Simulation summary

CaCuGe (No. 129) was studied in r2SCAN+rVV10, where its magnetic moment equals 0.00 μB/formula unit. Within r2SCAN+U, Cu₃FeSc₄O₉ (No. 187) is found to have a total spin moment of 0.00 μB/formula unit. Within r2SCAN meta-GGA, CaPd₂As₂ (No. 139) is found to have a magnetic moment per formula unit of 0.00 μB. Within r2SCAN meta-GGA, VMnCoGa (No. 216) is found to have a total spin moment per formula unit of 0.01 μB. AgVNO₅ (No. 14) was studied in r2SCAN+U+rVV10, where its magnetic moment equals 0.00 μB per formula unit. Within DFT (PBE), LiLa3Sb2Te3 (P63/mcm) is found to have a net magnetic moment of 0.00 μB per formula unit. Within B3LYP, CsCl-type TiFe is found to have a net moment of 0.00 μB/formula unit. SnV2WO8 (Cmmm) was studied in r2SCAN+U, where its magnetic moment per formula unit equals 0.00 μB. Cr₂P (No. 225) was studied in DFT (PBEsol) (remark: another spin order may be lower), where its total spin moment per formula unit equals 3.40 μB. Within r2SCAN+rVV10, K₄CuO₂I₂ (No. 69) is found to have a magnetic moment of 0.00 μB per formula unit. MnPtS₄ (No. 10) was studied in HSE06 hybrid DFT (remark: another spin order may be lower), where its net magnetic moment equals 3.0 μB per formula unit. Pr2BiO2 (I4/mmm) was studied in r2SCAN meta-GGA (remark: other calculations of this phase find no net moment), where its magnetic moment equals 4.13 μB/formula unit. Within DFT (PBEsol), Rb₃CrSe₄ (No. 217) (remark: another spin order may be lower) is found to have a magnetic moment of 1.00 μB per formula unit. Within r2SCAN meta-GGA, Hf₉Os₄Si (No. 194) is found to have a total spin moment of 0.00 μB/formula unit. Ca₃SbAs (No. 148) was studied in r2SCAN+rVV10, where its total magnetic moment equals 0.00 μB/formula unit. tetragonal double perovskite Ba₂YTaO₆ was studied in DFT (PBEsol), where its magnetic moment equals 0.00 μB per formula unit. Within r2SCAN meta-GGA, Fe4O5 (Cmcm) (remark: the magnetic order is undecided) is found to have a total magnetic moment per formula unit of 4.37 μB. Within r2SCAN+rVV10, Ba2Ca2P3 (C2/m) is found to have a total spin moment per formula unit of 0.00 μB. NaOH (P4mm) was studied in r2SCAN+D3, where its net moment equals 0.00 μB/formula unit. ThAgSbO (No. 129) was studied in r2SCAN meta-GGA, where its net magnetic moment equals 0.00 μB per formula unit. Within r2SCAN meta-GGA, Y₁₀RuCd₃ (No. 194) is found to have a net magnetic moment of 1.59 μB per formula unit. Within r2SCAN meta-GGA, RbPdPu₂S₄ (No. 63) is found to have a total spin moment of 9.0 μB per formula unit. NbSe₂Cl₂ (No. 12) was studied in r2SCAN meta-GGA, where its net magnetic moment equals 0.00 μB per formula unit. Within DFT (PBE), LiCoF4 (P21/c) (remark: not the ground state) is found to have a net moment per formula unit of 4.00 μB. MnCN₂ (No. 122) was studied in r2SCAN meta-GGA, where its magnetic moment equals 0.00 μB per formula unit. Within r2SCAN meta-GGA, Mg₄Pt₃H₆ (No. 229) is found to have a magnetic moment of 0.00 μB/formula unit. FePt₃Pd₂ (No. 47) was studied in DFT (PBEsol) (remark: another spin order may be lower), where its total spin moment equals 3.94 μB per formula unit. Within DFT (PBE), LaRu₂Si₂ (No. 139) is found to have a total magnetic moment of 0.00 μB per formula unit. Mg₆Ni (No. 63) was studied in r2SCAN meta-GGA, where its net moment per formula unit equals 0.00 μB. Within r2SCAN+rVV10, ErBiCl₆ (No. 38) (remark: 4f moments left out) is found to have a total magnetic moment per formula unit of 0.00 μB. Within r2SCAN+U+rVV10, CdVBr₄ (No. 12) is found to have a total magnetization per formula unit of 0.00 μB. Within HSEsol, Li₂SrAs₂ (No. 11) is found to have a total spin moment of 0.00 μB/formula unit.